SrLaFeTiO6 (space group F-43m) was studied in r2SCAN+U, where its energy above hull (E_hull) equals 43 meV atom⁻¹ and its crystallographic density Dx equals 5.87 g cm⁻³.
Within r2SCAN+rVV10, Sr3GeSe4 (space group Pmn21) is found to have an energy above hull (E_hull) of 49 meV atom⁻¹, an E_coh of 4.40 eV per atom and a crystallographic density Dx of 4.60 g cm⁻³.
Within r2SCAN+rVV10, Cs2TiBr2F4 (space group I4/mmm) is found to have an energy above hull (E_hull) of 34 meV atom⁻¹, an E_coh of 4.40 eV per atom and a crystallographic density Dx of 4.20 g cm⁻³.
Cu3PSe3S (space group Cm) was studied in r2SCAN, where its energy above hull (E_hull) equals 11 meV atom⁻¹, its E_coh equals 3.44 eV per atom and its crystallographic density Dx equals 5.21 g cm⁻³.
Within r2SCAN+U, TlNb3VCl11 (space group Pnma) is found to have an energy above hull (E_hull) of 0.0 meV atom⁻¹, a crystallographic density Dx of 3.97 g cm⁻³ and a formation enthalpy with spin-orbit coupling of -1.526 eV per atom.
KGdMo2O8 (space group P-1) was studied in r2SCAN, where its energy above hull (E_hull) equals 0.0 meV atom⁻¹, its E_coh equals 5.85 eV per atom and its crystallographic density Dx equals 4.95 g cm⁻³.
Within r2SCAN, the rubidium cadmium hydride Rb3CdH5 (space group I4/mcm) is found to have an energy above hull (E_hull) of 0.0 meV atom⁻¹, an E_coh of 1.91 eV per atom and a crystallographic density Dx of 3.23 g cm⁻³.
the barium copper iridium oxide BaCuIrO5 (space group C2/c) was studied in r2SCAN+U, where its energy above hull (E_hull) equals 91 meV atom⁻¹, its crystallographic density Dx equals 7.23 g cm⁻³ and its formation enthalpy with spin-orbit coupling equals -1.431 eV per atom.